Calculated properties

Crystal  Space group  Case  Theory  Calculated band gap [eV]
strontium yttrium bismuth oxide (Sr2YBiO6)  C2/m  -  AM05  2.16
Pb3CdSe2Te2  R-3m  on the lattice of Pb3ZnSe2Te2  HSE06  0.88
cesium gadolinium yttrium telluride (Cs2GdYTe4)  P-3m1  -  HSE06  1.98
CdSb4Te7  P-3m1  -  HSE06  0.53
TiAl5  Cm  -  HSE06  0.00
zirconium tin oxide (ZrSnO3)  R-3  -  HSE06  3.16
potassium nickel selenide (K2NiSe2)  Immm  -  HSE06  1.99
C4H6  C2/m  -  PBEsol+D3(BJ)  4.71